Simulation summary

TaWS2Se2 in #160; rev-vdW-DF2; volume of the unit cell (hexagonal axes, 18 atoms): 355.4 Å³
La2AsN in #123; HSE06; unit cell volume (Z = 1): 97.94 Å³
Ba2AlAsO6 in #225; r²SCAN; cell volume V: 472.4 Å³; number of atoms in the cell: 40
rhombohedral BiAlO3; PBEsol; volume of the conventional unit cell (hexagonal axes): 329.9 Å³; number of formula units Z: 6
KYHf2O6 in #38; LAK; volume of the conventional unit cell (20 atoms): 277.6 Å³; volume per atom: 13.88 Å³
YRhTe in #216; PBEsol; unit cell volume (12 atoms): 268.3 Å³
CaLa2MoO6 in #14; r2SCAN+U; unit cell volume: 281.0 Å³; number of atoms in the cell: 20
La2Lu4O9 in #12; HSE06; unit cell volume (30 atoms): 428.4 Å³
Zn5S2SeTe2 in #8; Stillinger-Weber (force field); conventional cell volume: 478.7 Å³; number of formula units Z: 2
CaYS2 in C2/m; SG4; unit cell volume: 168.4 Å³; number of formula units Z: 2
Na2MgTiS4 in #82; r²SCAN; unit cell volume (16 atoms): 400.5 Å³; volume per atom: 25.03 Å³
BaTiO3 in R-3; MACE-MPA-0 (machine-learned potential); unit cell volume (hexagonal axes, Z = 6): 441.5 Å³
PdCd2 in C2/m; PBEsol; conventional cell volume: 211.3 Å³; number of formula units Z: 4; volume per atom: 17.61 Å³
D03-ordered triiron aluminide; revPBE; conventional cell volume (16 atoms): 193.4 Å³
NiSbSe4 in P2/m; PET-OMat-S (machine-learned potential) (remark: doubtful: it relaxed to a cell whose proportions differ from the given one's by over 8%); unit cell volume: 138.3 Å³; number of atoms in the cell: 6
Fe2Bi2Pb4O13 in Imm2; PBE+U; volume of the conventional unit cell (42 atoms): 622.9 Å³
SrBiFeMnO6 in #146; PET-OMat-S (machine-learned potential); cell volume V (hexagonal axes, 30 atoms): 363.2 Å³; volume per atom: 12.11 Å³
Sc4Ni3PtCu4Sn4 in #215; PBEsol; volume of the conventional unit cell (Z = 1): 249.8 Å³
Co2NiAl4 in P4/mmm; r²SCAN; unit cell volume: 90.51 Å³; number of atoms in the cell: 7; volume per atom: 12.93 Å³
Sc2Ru4GaZn in #123; PET-MAD-S 1.6 (machine-learned potential); unit cell volume (8 atoms): 118.8 Å³; volume per atom: 14.85 Å³
Mn2SiTeO7 in #8; PBEsol; unit-cell volume (Z = 2): 260.2 Å³; volume per atom: 11.83 Å³
CsKLi4LaAcAs4 in #8; PET-MAD-S 1.6 (machine-learned potential); volume of the conventional unit cell: 638.5 Å³; number of atoms in the cell: 24
Zr2InN in #194; r²SCAN; unit cell volume: 139.9 Å³; number of atoms in the cell: 8; volume per atom: 17.49 Å³
CuAlNI in #160; PBE; cell volume (hexagonal axes): 233.9 Å³; number of formula units Z: 3
CdCoTeO6 in #163; r2SCAN+U; cell volume (18 atoms): 211.1 Å³
MnFeNi in #156; MACE-MPA-0 (machine-learned potential); volume of the unit cell: 33.39 Å³; number of atoms in the cell: 3
GdB3C3 in R3m; r²SCAN; unit-cell volume (hexagonal axes): 209.1 Å³; number of formula units Z: 3
AgCu2GaS4 in I-42m; PBEsol+D3(BJ); unit cell volume (16 atoms): 291.4 Å³; volume per atom: 18.21 Å³
HfZr3Ni2Ga6 in #160; PBEsol; unit cell volume (hexagonal axes): 565.3 Å³; number of formula units Z: 3
Mg5Se4S in Immm; r2SCAN+rVV10; conventional cell volume: 394.4 Å³; number of formula units Z: 2; volume per atom: 19.72 Å³
yttrium oxyiodide in #129; r²SCAN; unit cell volume (Z = 2): 147.9 Å³
MnRhSi in #62; r²SCAN; unit cell volume: 166.9 Å³; number of atoms in the cell: 12; volume per atom: 13.91 Å³